- Pd<sub>3</sub>AgCuIn (P3m1): MACE-MPA-0 (machine-learned potential) unit cell volume (Z = 1) 96.85 Å³
- MAB phase manganese aluminum boride (Cmmm): r2SCAN cell volume V 95.90 Å³, number of formula units Z 2
- HfOSCl6 (P21/c): r2SCAN+rVV10 cell volume 906.1 Å³, number of atoms in the cell 36
- MgZn<sub>2</sub>O<sub>3</sub> (Cm): rigid-ion Morse (force field) volume of the unit cell 282.5 Å³, number of atoms in the cell 24, volume per atom 11.77 Å³
- AuLiCu<sub>2</sub> (P4/mmm): vdW-DF-cx cell volume (4 atoms) 52.07 Å³, volume per atom 13.02 Å³
- CePdAs<sub>2</sub> (P4/nmm): HSE06 unit cell volume 155.4 Å³, number of formula units Z 2
- Nd<sub>3</sub>Pd<sub>5</sub>Sn<sub>5</sub> (C2/m): r2SCAN unit-cell volume 1136 Å³, number of atoms in the cell 52
- CoPt2Te6 (C2/m): r2SCAN+rVV10 cell volume 468.9 Å³, number of formula units Z 2
- tantalum monosulfide (TaS) (R-3m): r2SCAN unit cell volume (hexagonal axes, 6 atoms) 93.75 Å³, volume per atom 15.62 Å³
- lead nickel tungstate (Pb<sub>2</sub>NiWO<sub>6</sub>) (C2/m): r2SCAN unit cell volume (Z = 2) 251.2 Å³
- Rb<sub>2</sub>Al<sub>2</sub>SeS<sub>3</sub> (Pm): PBEsol unit cell volume 254.1 Å³, number of atoms in the cell 8, volume per atom 31.77 Å³
- MgCd3Se2Te2 (Cmmm): BEEF-vdW cell volume V 426.1 Å³, number of formula units Z 2
- cubic thallous chloroplatinate (No. 225): r2SCAN unit cell volume (36 atoms) 954.4 Å³
- Y2In (P63/mmc): GAM unit cell volume (6 atoms) 175.3 Å³, volume per atom 29.21 Å³
- Cu<sub>2</sub>CdGeSeTe<sub>3</sub> (Cm): HSE06 cell volume (16 atoms) 439.2 Å³
- Pd<sub>3</sub>Ru<sub>2</sub>NiSi<sub>3</sub> (Pm): vdW-DF-C09 unit-cell volume (Z = 1) 120.7 Å³, volume per atom 13.41 Å³